First-principles data

Ra2ScIrO6 (No. 225) by r²SCAN => unit cell volume 560.8 Å³, number of atoms in the cell 40
Sb5Te11 (R-3m) by rev-vdW-DF2 => cell volume (hexagonal axes) 1592 Å³, number of atoms in the cell 48
Ag4IrCu3 (No. 12) by r²SCAN => volume of the unit cell 237.6 Å³, number of formula units Z 2
Mg7CdO8 (No. 166) by GGA-PBEsol => volume of the conventional unit cell (hexagonal axes) 469.9 Å³, number of formula units Z 3
Ca4SeS5 (No. 8) by PET-OMAD-S (machine-learned potential) => unit-cell volume 440.8 Å³, number of formula units Z 2
HfTaW2Si2 (No. 42) by HSE12s => conventional cell volume (24 atoms) 372.9 Å³
CeAg2In Heusler compound by PBEsol+D3 => unit cell volume 336.0 Å³, number of atoms in the cell 16, volume per atom 21.00 Å³
YLu3Zn2In2 (No. 107) by SevenNet-l3i5 (machine-learned potential) (remark: doubtful: it relaxed to a cell whose proportions differ from the given one's by over 8%) => unit-cell volume (Z = 2) 380.3 Å³, volume per atom 23.77 Å³
Pt2AgB (No. 11) by PET-OMat-S (machine-learned potential) => unit cell volume (8 atoms) 113.1 Å³, volume per atom 14.14 Å³
PbNi(BO3)2 (R-3) by HSE => unit-cell volume (hexagonal axes) 298.8 Å³, number of formula units Z 3
Ca3BiCuTi3O12 (P1) by r²SCAN => unit-cell volume 225.8 Å³, number of atoms in the cell 20
alpha-quartz SiO2 (No. 154) by rigid-ion Morse (force field) => unit cell volume 114.1 Å³, number of atoms in the cell 9
SrRu2O6 (No. 162) by GGA-PBEsol => volume of the conventional unit cell (Z = 1) 121.2 Å³
YTiSi (No. 129) by GGA-PBE => volume of the conventional unit cell 123.7 Å³, number of formula units Z 2
LaCuMgFeO6 (No. 7) by r2SCAN+U => conventional cell volume 221.0 Å³, number of formula units Z 2, volume per atom 11.05 Å³
antifluorite Rb2O by r²SCAN => volume of the unit cell 307.3 Å³, number of atoms in the cell 12
AgGaSe2 (No. 156) by r²SCAN => cell volume V (4 atoms) 87.61 Å³
MgSn2Se2Te (No. 156) by BEEF-vdW => conventional cell volume 172.4 Å³, number of formula units Z 1
C2GeSi (No. 12) by vdW-DF-cx => cell volume (16 atoms) 195.5 Å³
LaRu2Ga3 (No. 191) by r²SCAN => unit cell volume 321.8 Å³, number of atoms in the cell 18
Ag2Ga3 (No. 164) by GGA-PBE => unit cell volume 98.12 Å³, number of atoms in the cell 5
Mg4AuIn (I422) by SCAN => unit-cell volume 254.0 Å³, number of atoms in the cell 12
Th3MnSi5 (No. 189) by r²SCAN => unit cell volume (Z = 1) 185.8 Å³
AlPbTe3 (No. 162) by vdW-DF3-opt2 => cell volume V (10 atoms) 317.2 Å³